Calculated properties

We ran DFT-r2SCAN on a (101) film of Cu<sub>2</sub>Al<sub>5</sub> (about 8 Å thick, with Pt for the outermost Cu) and found that its calculated VBM–CBM gap is 0.0 eV. We ran DFT-HSE06 on the Gd<sub>Mg</sub> defect in L-Mg<sub>2</sub>NF (remark: further charges may be stable; 4f levels left out) and found that its (+/0) charge transition level above the VBM is 3.56 eV and its (+/0) charge transition level below the CBM is 0.04 eV. We ran DFT-r2SCAN on the (110) surface of Mn2CuAl [Fm-3m] and found that its surface energy σ is 1.6 J m-2. We ran DFT-PBEsol on Mg4Zn4S7Se [P3m1] and found that its calculated VBM–CBM gap is 1.9 eV. We ran DFT-r2SCAN on Fe7Al2 [P-3m1] (at 5 GPa) and found that its DOS within ~0.2 eV of E<sub>F</sub> is 0.511 states/eV per atom, its spin polarization around the Fermi energy is -27.42 % and its maximum local spin moment is 2.507 μB. We ran DFT-r2SCAN on Sc<sub>3</sub>HfRh<sub>2</sub> [Pmc2<sub>1</sub>] and found that its scandium 3d density of states at the Fermi energy per eV per scandium atom is 0.85, its hafnium 5d density of states at the Fermi energy per eV per hafnium atom is 0.98 and its rhodium 4d density of states at the Fermi energy per eV per rhodium atom is 0.23. When the V<sub>Bi</sub><sup>×</sup> defect in monoclinic Ba<sub>2</sub>BiTaO<sub>6</sub> (Bi-rich) is calculated with DFT-r2SCAN, the unrelaxed formation energy E<sub>f</sub> is 5.66 eV. When Ti<sub>4</sub>Ni<sub>2</sub>Pd<sub>3</sub> [C2/m] is calculated with DFT-r2SCAN, the calculated VBM–CBM gap is 0.0 eV. When YFe<sub>2</sub>Co<sub>9</sub> [P4/mbm] is calculated with DFT-r2SCAN, the Drude plasma frequency is 3.98 eV, the root-mean-square Fermi velocity is 2.88 ×10⁵ m/s, the figure of merit ρ<sub>0λ</sub> is 14.4 ×10⁻¹⁶ Ω m², the minimum plasma frequency is 3.88 eV, the maximum plasma energy ħω_p is 4.18 eV and the product of resistivity and electron mean free path along the most favourable axis is 14.0 ×10⁻¹⁶ Ω m². We ran r²SCAN+U on pyrochlore Dy<sub>2</sub>V<sub>2</sub>O<sub>7</sub> and found that its B/G is 2.16, its longitudinal sound velocity v<sub>L</sub> is 6.97 km s⁻¹, its transverse speed of sound is 3.73 km s⁻¹, its mean acoustic wave velocity is 4.17 km s⁻¹, its T<sub>D</sub> is 552 K and its κ<sub>L</sub>,min is 1.6 W/m-K. We ran DFT (LDA) on the (100) Ag<sub>2</sub>SnS<sub>2</sub>Te surface [Cmc2<sub>1</sub>] (18.4 Å film) and found that its calculated minimum direct band gap is 0.642 eV. When electrons in Li<sub>3</sub>RhH<sub>4</sub> [Cmcm] is calculated with HSE06+SOC, the Seebeck coefficient S at T = 600 K and doping concentration 1e+18 cm⁻³ is -570 μV K⁻¹, the Seebeck coefficient S at T = 600 K and doping concentration 1e+19 cm⁻³ is -374 μV K⁻¹, the Seebeck coefficient S at T = 600 K and doping concentration 1e+20 cm⁻³ is -193 μV K⁻¹ and the Seebeck coefficient S at T = 600 K and doping concentration 1e+21 cm⁻³ is -77 μV K⁻¹.